DFT results

Compound & Symmetry & System & Method & Remark & Result & lab value \\
\hline
KPt3Ga2 & P6/mmm & - & r²SCAN & - & mass per unit volume 11.51 g/cm3; E$_{compound}$ − E$_{competing}$ phases -45 meV atom⁻¹; cohesive energy per atom 4.56 eV atom⁻¹; DOS at the Fermi level 0.33 per eV per atom & - \\
NdMg4Ga2 & P42/mnm & - & r²SCAN & - & mass per unit volume 4.08 g/cm3; E$_{compound}$ − E$_{competing}$ phases 34 meV atom⁻¹; DOS at the Fermi level 0.48 per eV per atom & - \\
europium manganese oxide (EuMn$_{2}$O$_{5}$) & Pbam, no. 55 & - & r²SCAN+U & - & mass per unit volume 6.25 g/cm3 & density = 6.32 g/cm³ (X-ray) \\
calcium manganese oxide (Ca$_{6}$MnO$_{8}$) & Fm-3m, no. 225 & - & r²SCAN & - & mass per unit volume 3.42 g/cm3; E$_{compound}$ − E$_{competing}$ phases 24 meV atom⁻¹; cohesive energy per atom 5.57 eV atom⁻¹ & - \\
Rb2WSe4 & Pnma & - & r²SCAN+rVV10 & - & mass per unit volume 4.83 g/cm3; E$_{compound}$ − E$_{competing}$ phases -80 meV atom⁻¹; cohesive energy per atom 3.96 eV atom⁻¹ & - \\
TaPt$_{12}$Sn$_{3}$ intermetallic & R-3m, no. 166 & - & r²SCAN & - & mass per unit volume 18.48 g/cm3; E$_{compound}$ − E$_{competing}$ phases 25 meV atom⁻¹; cohesive energy per atom 5.83 eV atom⁻¹; DOS at the Fermi level 0.23 per eV per atom & - \\
Cu2Ga2TaSe5 & P1 & - & r²SCAN+rVV10 & - & mass per unit volume 6.54 g/cm3; E$_{compound}$ − E$_{competing}$ phases 76 meV atom⁻¹; cohesive energy per atom 4.18 eV atom⁻¹; DOS at the Fermi level 0.22 per eV per atom & - \\
CeY$_{11}$Co$_{35}$GaB$_{24}$ & Amm2, no. 38 & - & r²SCAN & - & mass per unit volume 7.46 g/cm3; cohesive energy per atom 5.47 eV atom⁻¹; DOS at the Fermi level 0.20 per eV per atom & - \\
RhZn3As3 & C2/m & - & r²SCAN+rVV10 & - & mass per unit volume 6.80 g/cm3; E$_{compound}$ − E$_{competing}$ phases 163 meV atom⁻¹; cohesive energy per atom 3.05 eV atom⁻¹; DOS at the Fermi level 0.18 per eV per atom & - \\
MgZrPd$_{2}$ intermetallic & P4/mmm, no. 123 & - & r²SCAN & - & mass per unit volume 7.809 g/cm3; mean distance to the closest neighbouring atom 2.824 Å; lattice parameter a 3.232 Å; length of lattice vector c 6.683 Å; minimum Pd–neighbor distance d$_{min}$ 2.818 Å & - \\
manganese tantalum niobium oxide (Mn$_{4}$TaNbO$_{9}$) & P3c1, no. 158 & - & r²SCAN & - & mass per unit volume 6.045 g/cm3; mean distance to the closest neighbouring atom 1.998 Å; lattice parameter a 5.323 Å; length of lattice vector c 14.28 Å; mean Mn-site bond distance (CN = 6) 2.197 Å & - \\
cesium potassium palladium carbide (CsKPdC$_{2}$) & P4$_{1}$2$_{1}$2, no. 92 & - & r²SCAN & - & mass per unit volume 3.77 g/cm3; E$_{compound}$ − E$_{competing}$ phases 29 meV atom⁻¹; cohesive energy per atom 4.20 eV atom⁻¹ & - \\
Rb3SbTe4 & R3c & no spin & r²SCAN+rVV10 & - & mass per unit volume 4.44 g/cm3; cohesive energy per atom 2.73 eV atom⁻¹ & - \\
Li$_{3}$Ti$_{5}$Co$_{3}$Ni$_{2}$Ge$_{5}$ & I-4m2, no. 119 & - & r²SCAN & - & mass per unit volume 6.50 g/cm3; E$_{compound}$ − E$_{competing}$ phases 10 meV atom⁻¹; cohesive energy per atom 4.52 eV atom⁻¹ & - \\
zinc aluminum chromium oxide (Zn$_{3}$Al$_{4}$Cr$_{2}$O$_{12}$) & C2/m, no. 12 & - & r²SCAN+U & - & mass per unit volume 4.88 g/cm3; E$_{compound}$ − E$_{competing}$ phases 2 meV atom⁻¹ & - \\
antiperovskite Co$_{3}$ZnC & - & - & r²SCAN & - & mass per unit volume 8.19 g/cm3 & - \\
ThMn$_{3}$Ga$_{2}$ intermetallic & P6/mmm, no. 191 & - & r²SCAN & - & mass per unit volume 8.17 g/cm3; E$_{compound}$ − E$_{competing}$ phases 85 meV atom⁻¹; cohesive energy per atom 3.86 eV atom⁻¹; DOS at the Fermi level 0.70 per eV per atom & - \\
Zn$_{2}$Hg$_{2}$STe$_{3}$ & R3m, no. 160 & - & r²SCAN & - & mass per unit volume 6.655 g/cm3; mean distance to the closest neighbouring atom 2.583 Å; lattice parameter a 4.375 Å; length of lattice vector c 42.77 Å; mean Zn-site bond distance (CN = 4) 2.618 Å & - \\
strontium copper tin germanide (Sr$_{2}$Cu$_{3}$SnGe$_{4}$) & P-4m2, no. 115 & - & r²SCAN & - & mass per unit volume 6.46 g/cm3 & - \\
amorphous (HfO$_{2}$)$_{0.602}$(SiO$_{2}$)$_{0.323}$(Al$_{2}$O$_{3}$)$_{0.075}$ & - & - & r²SCAN+rVV10 & a learned potential made the glass & mass density ρ$_{m}$ 6.367 g/cm3; modulus of elasticity 115.703 GPa; mean cationic coordination number ⟨CN⟩ 5.271; average bond length 1.956 Å; formation energy per atom -3.396 eV atom⁻¹ & - \\
cobalt germanide (Co$_{5}$Ge) & P-3m1, no. 164 & - & r²SCAN & - & mass per unit volume 8.96 g/cm3; cohesive energy per atom 4.58 eV atom⁻¹; DOS at the Fermi level 0.80 per eV per atom & - \\
mercury bismuth phosphide (Hg$_{3}$Bi$_{2}$P$_{4}$) & C2/m, no. 12 & - & r²SCAN+rVV10 & - & mass per unit volume 8.41 g/cm3; E$_{compound}$ − E$_{competing}$ phases 127 meV atom⁻¹; cohesive energy per atom 2.26 eV atom⁻¹; DOS at the Fermi level 0.22 per eV per atom & - \\
amorphous Ge$_{35}$Sb$_{6}$Te$_{59}$ (at.%) & - & - & r²SCAN+rVV10 & a learned potential made the glass & mass density ρ$_{m}$ 5.549 g/cm3; modulus of elasticity 24.674 GPa; average atomic coordination 2.807; average bond length 2.737 Å; formation energy per atom 0.049 eV atom⁻¹ & - \\
Co$_{2}$PdZn$_{2}$ intermetallic & P4/nmm, no. 129 & - & r²SCAN & - & mass per unit volume 9.27 g/cm3; cohesive energy per atom 3.51 eV atom⁻¹; DOS at the Fermi level 0.59 per eV per atom & - \\
sodium indium sulfide (NaInS$_{2}$) & R-3m, no. 166 & - & r²SCAN & - & mass per unit volume 4.01 g/cm3; E$_{compound}$ − E$_{competing}$ phases -72 meV atom⁻¹; cohesive energy per atom 3.45 eV atom⁻¹ & - \\
LaPtPdIn$_{2}$ intermetallic & P4/nmm, no. 129 & - & PBEsol & - & mass per unit volume 10.10 g/cm3; mean distance to the closest neighbouring atom 2.795 Å; lattice parameter a 4.261 Å; length of lattice vector c 12.13 Å; In-site bond distance averaged over the first neighbor shell 2.720 Å & - \\
TlO(OH) & Pnma, no. 62 & - & r²SCAN & - & mass per unit volume 8.36 g/cm3; E$_{compound}$ − E$_{competing}$ phases 7 meV atom⁻¹ & - \\
YPt$_{4}$Ag intermetallic & F-43m, no. 216 & - & r²SCAN+rVV10 & - & mass per unit volume 15.43 g/cm3; E$_{compound}$ − E$_{competing}$ phases -39 meV atom⁻¹; cohesive energy per atom 6.10 eV atom⁻¹; DOS at the Fermi level 0.77 per eV per atom & - \\
ScAsTe & P4/nmm, no. 129 & - & r²SCAN & - & mass per unit volume 6.12 g/cm3; E$_{compound}$ − E$_{competing}$ phases 73 meV atom⁻¹; cohesive energy per atom 4.14 eV atom⁻¹; DOS at the Fermi level 0.32 per eV per atom & - \\
zinc chromium oxide (ZnCrO$_{4}$) & P2/c, no. 13 & - & r²SCAN & - & mass per unit volume 5.045 g/cm3; mean distance to the closest neighbouring atom 1.744 Å; lattice parameter a 4.556 Å; lattice parameter b 5.615 Å; length of lattice vector c 4.667 Å; conventional-cell β 90.82 degrees & - \\
amorphous Si$_{37}$Se$_{63}$ (at.%) & - & - & r²SCAN+rVV10 & a learned potential made the glass & dens. 3.29 g/cm3 & - \\
ZnIn$_{2}$SiN$_{4}$ & Fmm2, no. 42 & - & r²SCAN & - & mass per unit volume 6.162 g/cm3; mean distance to the closest neighbouring atom 1.899 Å; mean nearest-neighbour (NN) distance of zinc for a coordination number of 4 2.105 Å & - \\